Rb2PbSi2O7 (C2/c); DFT (r2SCAN); average Bader volume of Rb: 22.8 Å3; average Bader volume of Pb: 13.3 Å3; average Bader volume of Si: 2.9 Å3; average Bader volume of O: 15.5 Å3
L12 LuPt3; DFT (r2SCAN); average Bader volume of Lu: 11.8 Å3; average Bader volume of Pt: 18.2 Å3
Hf3MnAl3Si2 (P-62m); DFT (r2SCAN); average Bader volume of Hf: 14.9 Å3; average Bader volume of Mn: 24.7 Å3; average Bader volume of Al: 9.0 Å3; average Bader volume of Si: 24.9 Å3
In2USnTe4 (P2/m); r2SCAN+rVV10; average Bader volume of In: 27.6 Å3; average Bader volume of U: 24.0 Å3; average Bader volume of Sn: 26.2 Å3; average Bader volume of Te: 40.0 Å3
AgAl (Pmmn); DFT (r2SCAN); average Bader volume of Ag: 20.6 Å3; average Bader volume of Al: 12.1 Å3
Y2ZrNiCu2Al3 (Amm2); DFT (r2SCAN); average Bader volume of Y: 15.4 Å3; average Bader volume of Zr: 16.1 Å3; average Bader volume of Ni: 25.2 Å3; average Bader volume of Cu: 23.0 Å3; average Bader volume of Al: 14.3 Å3
Ca11AlBi9 (Iba2); r2SCAN+rVV10; average Bader volume of Ca: 15.9 Å3; average Bader volume of Al: 16.1 Å3; average Bader volume of Bi: 50.9 Å3
EuAg2Te2 (P-3m1); r2SCAN+rVV10; average Bader volume of Ag: 22.9 Å3; average Bader volume of Eu: 21.5 Å3; average Bader volume of Te: 36.5 Å3
Au3Sb2 (C2/c); DFT (r2SCAN); average Bader volume of Au: 23.7 Å3; average Bader volume of Sb: 24.4 Å3
WCrMnGa (F-43m); DFT (r2SCAN); average Bader volume of W: 16.8 Å3; average Bader volume of Cr: 10.8 Å3; average Bader volume of Mn: 11.8 Å3; average Bader volume of Ga: 12.8 Å3
GdFe2AsN (Cmcm); DFT (r2SCAN); average Bader volume of Gd: 15.7 Å3; average Bader volume of Fe: 11.6 Å3; average Bader volume of As: 19.4 Å3; average Bader volume of N: 13.1 Å3
Y6Ge2BiTe3 (C2/m); r2SCAN+rVV10; average Bader volume of Y: 16.8 Å3; average Bader volume of Ge: 36.5 Å3; average Bader volume of Bi: 41.7 Å3; average Bader volume of Te: 41.5 Å3
KTi5S8 (C2/m); DFT (r2SCAN); average Bader volume of K: 21.0 Å3; average Bader volume of Ti: 9.3 Å3; average Bader volume of S: 24.6 Å3
Sc4NiGe8 (Pmm2); DFT (r2SCAN); average Bader volume of Sc: 11.4 Å3; average Bader volume of Ni: 14.2 Å3; average Bader volume of Ge: 21.4 Å3
NbNi12Sb3 (P4/mmm); DFT (r2SCAN); average Bader volume of Nb: 12.2 Å3; average Bader volume of Ni: 11.5 Å3; average Bader volume of Sb: 16.5 Å3
CeAg2Sc2S6 (C2/m); DFT (r2SCAN); average Bader volume of Ag: 19.4 Å3; average Bader volume of Ce: 17.8 Å3; average Bader volume of Sc: 10.2 Å3; average Bader volume of S: 27.8 Å3
Ba2HfP2N6 (R-3m); DFT (r2SCAN); average Bader volume of Ba: 23.0 Å3; average Bader volume of Hf: 10.5 Å3; average Bader volume of P: 5.8 Å3; average Bader volume of N: 16.2 Å3
PbCu2(SeO3)2Br2 (Cmcm); r2SCAN+U; average Bader volume of Pb: 23.4 Å3; average Bader volume of Cu: 10.6 Å3; average Bader volume of Se: 15.6 Å3; average Bader volume of Br: 36.4 Å3; average Bader volume of O: 13.4 Å3
Mn3PdAl4 (Pmmm); DFT (r2SCAN); average Bader volume of Mn: 15.7 Å3; average Bader volume of Pd: 22.9 Å3; average Bader volume of Al: 10.4 Å3
Y2IrAu3Al4 (P-4m2); DFT (r2SCAN); average Bader volume of Y: 16.0 Å3; average Bader volume of Ir: 28.7 Å3; average Bader volume of Au: 32.5 Å3; average Bader volume of Al: 7.7 Å3
C20H20N4 (P-1); r2SCAN+rVV10; average Bader volume of C: 9.5 Å3; average Bader volume of H: 6.7 Å3; average Bader volume of N: 17.9 Å3
Rb2NpF7 (C2/c); r2SCAN+U; average Bader volume of Rb: 25.1 Å3; average Bader volume of Np: 13.3 Å3; average Bader volume of F: 14.1 Å3
Ba2AgAu2 (P4/mbm); DFT (r2SCAN); average Bader volume of Ba: 27.8 Å3; average Bader volume of Ag: 34.5 Å3; average Bader volume of Au: 32.7 Å3
Rb5AgBi2 (R-3m); r2SCAN+rVV10; average Bader volume of Rb: 33.4 Å3; average Bader volume of Ag: 38.1 Å3; average Bader volume of Bi: 66.7 Å3
Pt2Bi5 (C2/c); r2SCAN+rVV10; average Bader volume of Pt: 24.3 Å3; average Bader volume of Bi: 28.0 Å3
CeThN2Te (I4mm); DFT (r2SCAN); average Bader volume of Ce: 18.6 Å3; average Bader volume of Th: 20.6 Å3; average Bader volume of N: 13.6 Å3; average Bader volume of Te: 40.2 Å3
ScAg2In4 (P4/mmm); DFT (r2SCAN); average Bader volume of Sc: 12.6 Å3; average Bader volume of Ag: 21.9 Å3; average Bader volume of In: 24.5 Å3
Ba2Co(AsO4)2 (P-1); r2SCAN+U; average Bader volume of Ba: 25.1 Å3; average Bader volume of Co: 9.6 Å3; average Bader volume of As: 7.9 Å3; average Bader volume of O: 16.8 Å3
LiAc4RhO8 (Cmmm); DFT (r2SCAN); average Bader volume of Li: 4.0 Å3; average Bader volume of Rh: 17.4 Å3; average Bader volume of Ac: 21.4 Å3; average Bader volume of O: 14.8 Å3
Mg4Pd15Sn (P4/mmm); DFT (r2SCAN); average Bader volume of Mg: 5.4 Å3; average Bader volume of Pd: 18.0 Å3; average Bader volume of Sn: 15.2 Å3
Cs3CaNp3S8 (R-3m); r2SCAN+rVV10; average Bader volume of Cs: 37.3 Å3; average Bader volume of Ca: 13.4 Å3; average Bader volume of Np: 19.9 Å3; average Bader volume of S: 33.1 Å3
Na3CrPu2Te6 (C2/m); r2SCAN+rVV10; average Bader volume of Na: 10.2 Å3; average Bader volume of Cr: 13.2 Å3; average Bader volume of Pu: 23.1 Å3; average Bader volume of Te: 45.7 Å3